Calculations on Ti3Ga in Pm-3n with mBEEF yield a ΔE$_{f}$ of -0.35 eV per atom.

With r2SCAN meta-GGA, we obtain for AgIn$_{5}$S$_{8}$ in Pmma a ΔE$_{f}$ of -0.74 eV per atom.

Calculations on Hg$_{2}$TcO$_{2}$F$_{4}$ in C2/m with r2SCAN+rVV10 yield a ΔE$_{f}$ of -1.61 eV per atom.

Calculations on SnTaO$_{3}$ in C2 with r2SCAN meta-GGA yield a ΔE$_{f}$ of -2.36 eV per atom.

Calculations on CdAl$_{2}$SnAs$_{4}$ in I$\bar{4}$2m with r2SCAN+rVV10 yield a ΔE$_{f}$ of -0.38 eV per atom.

With SCAN+rVV10, we obtain for InAlS2Se in Cmc21 (remark: doubtful: it includes the strain energy of another functional's geometry) a ΔE$_{f}$ of -0.96 eV per atom.

With MACE-MPA-0 (machine-learned potential), we obtain for Zr$_{5}$W in C2/m a ΔE$_{f}$ of 0.08 eV per atom.

With PBEsol+D4, we obtain for barium cuprate in P4/mmm a ΔE$_{f}$ of -1.70 eV per atom.